First-principles data

| formula | space group | theory | remark | total spin moment [μB per formula unit] |
|---|---|---|---|---|
| MnFe₂PdCo₂ | P4mm | rVV10 | another spin order may be lower | 12.77 |
| CeZrSb | I4/mmm | r2SCAN | - | 0.00 |
| Mg₃Cd | P6₃/mmc | r2SCAN | - | 0.00 |
| Ca₂BiH | P4/nmm | r2SCAN+rVV10 | - | 0.00 |
| Cr₅GeB₂ | I4/mcm | r2SCAN | - | 0.00 |
| PdH (palladium hydride) | P4₂/mmc | r2SCAN | - | 0.00 |
| Mn₂Co₂Al₃In | Fmmm | PBEsol | another spin order may be lower | 3.08 |
| Cs₃AsTe₃ | P2₁3 | r2SCAN+rVV10 | - | 0.00 |
| TiFeS2 | P-3m1 | vdW-DF2 | doubtful | 2.18 |
| Co₅Rh₁₆Ge₇ | P4/mmm | r2SCAN | - | 16.98 |
| Tl₂ZnSnSe₄ | I4̄2m | r2SCAN+rVV10 | - | 0.00 |
| B20 CoSi | P213 | r2SCAN+rVV10 | - | 0.00 |
| VP2O6 | C2/c | r2SCAN+U | - | 0.00 |
| GdZnSn | P6₃/mmc | r2SCAN | - | 0.00 |
| CoMn₂S₃ | Immm | r2SCAN+rVV10 | - | 0.00 |
| Sc₂Cu₃Al₅ | Cmc2₁ | r2SCAN | - | 0.00 |
| ScAgGe | F4̄3m | r2SCAN+rVV10 | - | 0.00 |
| Sr₃RhTi₂O₉ | P4/mmm | r2SCAN | - | 1.11 |
| PbSiAs₂ | I4̄2d | HSE06+D3 | - | 0.00 |
| Hf₃Tc₃GaGe₂ | P6̄2m | r2SCAN | - | 0.00 |
| Rb₃Fe₂O₄ | Fdd2 | PBE+U | another spin order may be lower | 9.0 |
| Cs3Co2Al4F21 | Cmcm | r2SCAN+rVV10 | - | 0.00 |
| GdTiNbN4 | Cmc21 | r2SCAN | - | 0.00 |
| Ca₃MnCuO₅ | Imm2 | r2SCAN | another spin order may be lower | 4.01 |